DFT-r2SCAN gives orthorhombic Co1 Ru1 (Pmma) a zero point swelling of 0.46 % of volume, a volume at 300 K of 12.26 Å³/atom, a density at 300 K of 10.84 g/cm³, a static bulk modulus of 246 GPa, a bulk modulus at 0 K of 242 GPa and a bulk modulus at 300 K of 235 GPa. r²SCAN+SOC gives triclinic silver(I) dichromate (P-1) (remark: The undoped crystal's own electrons and holes change the coefficient by 10 μV/K or more up to 10¹⁸ per cm³ at 900 K, and the second set's often at heavier doping and lower temperature too. Those values hang on the gap, and on giving electrons and holes the same relaxation time. r2SCAN usually makes a gap too narrow. HSE06 gives these bands a gap of 2.42 eV) a undoped conductivity over relaxation time (900 K) of 0.0016 ×10¹⁸ per Ω m s. DFT-r2SCAN gives Hf3Ga3Al (Cmcm) a states at the Fermi level of 0.45 per eV per atom. r²SCAN+rVV10 with HSE06 band edges gives Ta(110)/anatase-structured TiO2(101) an electron barrier of 0.00278 eV. r²SCAN with HSE06 band edges predicts that S-site N (NS) in orthorhombic Er2 Hf1 S5 (Pnma) (Wyckoff 8d, x = 0.1, y = 0.04, z = 0.66, optimal growth conditions for forming this defect) has a formation energy with Fermi level in mid gap of 1.73 eV. DFT-r2SCAN predicts that hexagonal Ca1 Ir3 Sn2 (P6/mmm) has an interband ε2 (3 eV) of 8.1 and an interband ε2 (5 eV) of 5.2. HSE06+D3(BJ) gives cinnabar-type HgSe (P3221) (-1.5% biaxial strain in the (11-20) plane) a calculated band gap of 1.2 eV. Experimentally, unstrained HgSe (F-43m) has a band gap of 0.0 eV (zero-gap material). DFT-r2SCAN gives ScFeBC (P4/nmm) a permittivity at 633 nm (ε1) of 3.2 and a permittivity at 633 nm (ε2) of 17. r²SCAN+rVV10 predicts that cubic CdS(100) deposited on cubic GaAs(100), fit 2 has a shortest distance across of 2.40 Å. DFT-r2SCAN predicts that monoclinic Cd1 Mg3 S2 Te2 (Pm) (+1.5% (001) biaxial strain, out-of-plane dimension fixed) has a lowest optical phonon at the zone centre (negative if imaginary) of 45.09 cm⁻¹, a mean electronic relative permittivity of 4.895 and a long-wavelength refractive index (mean over directions) of 2.212. DFT-r2SCAN gives dolomite-type CaSn(BO3)2 a lattice thermal conductivity in its best direction at 300 K by the Boltzmann equation in r2SCAN of 12.86 W/(m K). DFT-r2SCAN gives La5In4Al (P4/mmm) a formation energy of -0.6 eV per atom. r²SCAN+rVV10 predicts that the (100) facet of monoclinic germanium ditelluride (C2/c) (terminated by Te over Ge) has a surface energy of 0.2 J/m². PET-OMat-S (machine-learned potential) gives the (101) surface of MgSc4Ag (P4/mmm) (12.6 Å film) a surface energy of 1.2 J/m². r²SCAN+rVV10 predicts that orthorhombic Rb1 Tb1 Te3 Zn1 (Cmcm) has a rms displacement along one axis at 0 K (Rb) of 0.057 Å, a rms displacement along one axis at 0 K (Tb) of 0.039 Å, a rms displacement along one axis at 0 K (Zn) of 0.052 Å and a rms displacement along one axis at 0 K (Te) of 0.041 Å. DFT-r2SCAN predicts that SrP5 (P21/m) has a field gradient Vzz (Sr) of -5.16 ×10²¹ V/m², a field gradient's asymmetry (Sr) of 0.14, a quadrupole coupling size (Sr) of 38.1 MHz and a highest NQR line (Sr) of 6.34 MHz. DFT-PBEsol gives rhombohedral Hg1 Mg1 O2 (R-3m) an elastic constant C13 of 58.33 GPa, an elastic constant C33 of 414.5 GPa, an elastic constant C44 of 3.87 GPa and a Poisson's ratio (Hill average) of 0.377. DFT-r2SCAN predicts that Sb 3d core electrons in trigonal S1 Sb1 (P-3m1) (reference: antimony, in space group 166) has a binding energy from the Fermi level of 528.84 eV, a binding energy shift of 0.64 eV, an initial state part of the shift of 0.23 eV and a screening part of the shift of 0.41 eV. DFT-HSE06 gives tetragonal Cd5 Po1 S4 (I-4m2) a calculated least direct gap of 0.74 eV, a calculated band gap with spin-orbit coupling of 0.06 eV and a calculated least direct gap with spin-orbit coupling of 0.06 eV. r²SCAN+U shifted to the HSE06 gap predicts that monoclinic Cl1 Cr1 Mo1 O4 (C2/m) has an onset of direct absorption at 1 per μm of 3.91 eV, a calculated onset above band gap of 0.04 eV, an onset of direct absorption at 10 per μm of 4.23 eV, a direct absorption at 589 nm of 0.00 per μm and an efficiency of an ideal solar cell 0.5 μm thick by direct absorption of 0.1 %. DFT-HSE06 predicts that interstitial O next to interstitial O in HfO2 (Pca21) (remark: O_i–O_i(-4) may not be converged) has a binding energy (positive if they attract) (Fermi level at mid-gap) of 0.47 eV. r²SCAN with HSE06 band edges predicts that Zr vacancy in Ba4Zr3TiO12 (I4mm) (site 2a at 0 0 0.25) (remark: By its imaginary polar vibration the perfect crystal would distort at 0 K, and these numbers are for the undistorted form) has a transition level above valence band (0/-4) of 1.30 eV and a transition level below conduction band (0/-4) of 2.85 eV. r²SCAN+rVV10 gives triclinic C4 F6 O4 Ru1 (P-1) a gap slope with pressure of -1.9 meV/GPa, a calculated gap slope with log volume of 0.03 eV, a calculated least direct gap slope with log volume of 0.01 eV, a log moment slope with log volume of 0.02 and a hydrostatic bulk modulus of 13.5 GPa. DFT-r2SCAN predicts that rhombohedral Nb3 W4 (R-3m) (using the Ta4Nb3 cell parameters) has a mean distance to the nearest neighbour of 2.792 Å and a mean distance from the W site to its 8 nearest neighbours of 2.849 Å. DFT-r2SCAN predicts that monoclinic P1 Se5 Zr4 (C2/m) (remark: metallic, and in good metals electrons carry most of the heat) has a bulk over shear modulus of 1.54, a longitudinal sound speed of 4.72 km/s, a transverse sound speed of 2.79 km/s, a mean sound speed of 3.09 km/s, a Debye temperature of 322 K and a minimum lattice thermal conductivity of 0.70 W/(m K). r²SCAN+U gives orthorhombic Co1 Cs2 O4 Si1 (Cmc21) a distance to the next valence band of its spin of 0.00 eV. Stillinger-Weber (force field) gives Cd5ZnTe4Se2 (Cm) a volume of 31 Å³ per atom. DFT-r2SCAN gives NiCu3 (C2/m) an electron phonon coupling lambda of 0.10, a three lowest branches share of lambda of 32 %, a superconducting temperature of 0.00 K, a superconducting temperature anisotropic of 0.00 K, a Sommerfeld coefficient with phonon enhancement of 5.0 mJ/(K² mol of formula units) and a states of both spins at Fermi level of 0.48 per eV per atom. DFT-r2SCAN gives tetragonal Ir3 Rh1 Si4 Y2 (P-4m2) an interband ε2 (0.5 eV) of 45, an interband ε2 (0.75 eV) of 34, an interband ε2 (1 eV) of 44, an interband ε2 (1.25 eV) of 33, an interband ε2 (1.5 eV) of 21 and an interband ε2 (2 eV) of 15. DFT-r2SCAN predicts that Zr2Zn3In3 (Pmmm) has a mean Bader charge (Zr) of 1.22 e, a mean Bader charge (Zn) of -0.40 e and a mean Bader charge (In) of -0.42 e. r²SCAN+rVV10 predicts that monoclinic Na3 Pu1 Sb2 Te6 (C2/m) has an other spins edge below the valence band top of 0.20 eV and an other spins edge above the conduction band bottom of 0.70 eV. r²SCAN+U and HSE06 predicts that FeV(PO4)2F2 (P-1) has a highest polar longitudinal frequency of 1251 cm-1.